DFT results

Q: What does DFT-r2SCAN give for OsIn3 (space group P42/mnm)?
A: The unit-cell volume is 363.8 Å³ and the number of formula units Z is 4.

Task: estimate the DFT-PBEsol result for CdCr2GeO6 (space group R3).
Answer: volume of the conventional unit cell (hexagonal axes, Z = 3) 309.2 Å³

Q: What does MACE-MPA-0 (machine-learned potential) give for Ta2Si3C5 (space group P3m1)?
A: The cell volume V (Z = 1) is 120.8 Å³.

Task: estimate the DFT-PBEsol result for In4P3As (space group Cm).
Answer: unit cell volume 416.8 Å³, number of atoms in the cell 16 and volume per atom 26.05 Å³

Q: What does DFT-r2SCAN give for SnGe3C6 (space group Imm2)?
A: The cell volume V is 230.0 Å³ and the number of formula units Z is 2.

Task: estimate the r2SCAN+D3(BJ)-ATM result for La5P4As (space group Immm).
Answer: cell volume V 560.3 Å³ and number of formula units Z 2

Q: What does DFT-PBEsol give for Ti (space group Fm-3m)?
A: The unit cell volume is 66.75 Å³, the number of atoms in the cell is 4 and the volume per atom is 16.69 Å³.

Q: What does DFT-r2SCAN give for InAs?
A: The volume of the conventional unit cell is 227.9 Å³ and the number of formula units Z is 4.

Task: estimate the DFT-r2SCAN result for Mg2Ti3Pd17Au6 (space group R-3m).
Answer: cell volume (hexagonal axes) 1300 Å³ and number of atoms in the cell 84

Q: What does DFT-r2SCAN give for ReB2-type RuB2 (space group P63/mmc)?
A: The volume of the unit cell (Z = 2) is 53.22 Å³ and the volume per atom is 8.870 Å³.

Q: What does DFT-r2SCAN give for TaTi3C4 (space group Cmmm)?
A: The conventional cell volume (16 atoms) is 166.3 Å³.

Q: What does DFT-r2SCAN give for MgPb3S4 (space group R-3m)?
A: The conventional cell volume (hexagonal axes, Z = 3) is 584.0 Å³.

Task: estimate the SevenNet-0 (machine-learned potential) result for Na2PdH2 (space group I4/mmm).
Answer: volume of the unit cell 146.3 Å³, number of atoms in the cell 10 and volume per atom 14.63 Å³

Q: What does DFT-HSE06 give for Ba2GaAgO4 (space group P4/mmm)?
A: The cell volume V is 131.8 Å³ and the number of atoms in the cell is 8.

Task: estimate the DFT-HSE06 result for SrPdTe (space group Fdd2).
Answer: volume of the unit cell 653.4 Å³ and number of formula units Z 8

Task: estimate the GFN1-xTB (tight binding) result for pyrite TiO2.
Answer: unit-cell volume (12 atoms) 102.6 Å³

Task: estimate the GFN1-xTB (tight binding) result for graphite (C) (space group P63/mmc).
Answer: unit cell volume (4 atoms) 34.02 Å³

Q: What does DFT-r2SCAN give for SrLaScO4 (space group C2/m)?
A: The unit-cell volume is 413.8 Å³ and the number of atoms in the cell is 28.

Task: estimate the DFT-r2SCAN result for AgHg2BS4 (space group I-42m).
Answer: cell volume V 334.1 Å³ and number of formula units Z 2

Task: estimate the WC result for AgCuTlInSe4 (space group I-4).
Answer: cell volume V 419.2 Å³ and number of atoms in the cell 16

Q: What does GFN1-xTB (tight binding) give for delta′-Ti2N (space group I41/amd)?
A: The unit cell volume is 146.9 Å³, the number of atoms in the cell is 12 and the volume per atom is 12.24 Å³.

Q: What does r2SCAN+U give for KCuCl3 (space group Pnma)?
A: The volume of the conventional unit cell is 482.0 Å³ and the number of atoms in the cell is 20.

Task: estimate the r2SCAN+D4 result for SbCl3F2 (space group P63/mmc).
Answer: cell volume V 316.8 Å³ and number of atoms in the cell 12

Q: What does DFT-r2SCAN give for CaFeO3 (space group Pnma)?
A: The unit cell volume is 210.6 Å³ and the number of formula units Z is 4.